Calculated properties

Ge4SF6 (R3)
functional: r2SCAN+rVV10
hole mass (harmonic mean over directions): 1.273 m_e

Sr3Sc2O6 (I4/mmm)
functional: MS-B86bl
hole mass (harmonic mean over directions): 1.286 m_e

CdNa2O2 (I4/mmm, no. 139)
functional: GGA-PBEsol
remark: doubtful
hole mass (harmonic mean over directions): 1.742 m_e

Na2SSeSr (P3m1, no. 156), 3 + 3 superlattice
functional: r²SCAN
hole mass (harmonic mean over directions): 0.863 m_e

tetragonal SrSnO3 (I4/mcm), -3.6% uniaxial strain along [110]
functional: rMS-RPBEl
remark: doubtful
hole mass (harmonic mean over directions): 1.426 m_e

C6H5NO3 (P21/m, no. 11), at 1 GPa
functional: r2SCAN+D3(BJ)
hole mass (harmonic mean over directions): 2.193 m_e

BaCaMnO4 (I4mm, no. 107), +1.5% uniaxial strain along [001]
functional: r²SCAN
remark: doubtful
hole mass (harmonic mean over directions): 1.358 m_e

BiCs2LaS4 (P2/m, no. 10)
functional: r2SCAN+D4
hole mass (harmonic mean over directions): 0.628 m_e

alpha-zirconium diiodide
functional: r2SCAN+D3(BJ)
remark: doubtful: the gap is so narrow that the bands may be inverted
hole mass (harmonic mean over directions): 0.761 m_e

Na2TlCl3 (Immm)
functional: GGA-PBEsol
hole mass (harmonic mean over directions): 0.727 m_e
shear modulus (Hill average): 10.48 GPa
Young's modulus (Hill average): 27.40 GPa
Poisson's ratio (Hill average): 0.307
longitudinal speed of sound in a polycrystal: 3.132 km/s

GaN6Sc3Y2 (P3m1, no. 156)
functional: r²SCAN
hole mass (harmonic mean over directions): 0.378 m_e

AuRbSe (Cmcm, no. 63), on the lattice of CsAuSe
functional: LDA
hole mass (harmonic mean over directions): 0.760 m_e

Al3Ga5SSe7 (P3m1, no. 156), at 1.5 GPa
functional: LDA
hole mass (harmonic mean over directions): 0.327 m_e

BiIn4La3O12 (Pm, no. 6)
functional: revTPSS
remark: doubtful
hole mass (harmonic mean over directions): 2.414 m_e

ordered Al0.6Ga0.4N (I-4m2, no. 119)
functional: r²SCAN
hole mass (harmonic mean over directions): 0.667 m_e
shear modulus (Hill average): 122.8 GPa
Young's modulus (Hill average): 307.4 GPa
elastic constant C11: 411.4 GPa
elastic constant C12: 49.45 GPa

Be2HgZnS4 (R3m)
functional: GGA-PBEsol
hole mass (harmonic mean over directions): 0.603 m_e
shear modulus (Hill average): 36.00 GPa
Young's modulus (Hill average): 93.58 GPa
elastic constant C11: 118.6 GPa
elastic constant C12: 47.88 GPa

Al2Cu2SSeTe2 (C2, no. 5)
functional: r2SCAN+D3(BJ)-ATM
hole mass (harmonic mean over directions): 0.398 m_e

GaSSbSe3 (P1, no. 1)
functional: r2SCAN+D3(BJ)-ATM
remark: doubtful
hole mass (harmonic mean over directions): 0.525 m_e

AlInLi2Te4 (I-4, no. 82)
functional: HSE12
hole mass (harmonic mean over directions): 0.474 m_e
shear modulus (Hill average): 13.63 GPa
Young's modulus (Hill average): 35.29 GPa
elastic constant C11: 39.93 GPa
elastic constant C12: 19.38 GPa
elastic constant C13: 24.47 GPa

Br6CsPSn (P312, no. 149)
functional: GGA-PBEsol
remark: doubtful
hole mass (harmonic mean over directions): 4.500 m_e

AsCs2PSi (Ima2, no. 46)
functional: r2SCAN+D4
hole mass (harmonic mean over directions): 0.788 m_e

cadmium(II) iodide (R-3m, no. 166), sheet, 4 layers
functional: r2SCAN+D3(BJ)-ATM
hole mass (harmonic mean over directions): 1.469 m_e

Li6AsSb (P-6m2)
functional: LDA
hole mass (harmonic mean over directions): 0.422 m_e

PbHgZn2Se4 (P3m1)
functional: vdW-DF-cx
hole mass (harmonic mean over directions): 0.693 m_e